Ca5RhAu4 (P4/mmm, No. 123)
functional: r²SCAN
formation energy: -0.72 eV/atom

SnWS2Se2 (P-3m1, No. 164)
functional: HSE
remark: doubtful: it includes the strain energy of another functional's geometry
formation energy: -0.28 eV/atom

Lu4Co2Sn5 (C2/m)
functional: r²SCAN
formation energy: -0.49 eV/atom

K2PdSe10 (Pbam, No. 55)
functional: vdW-DF3-opt2
formation energy: -0.37 eV/atom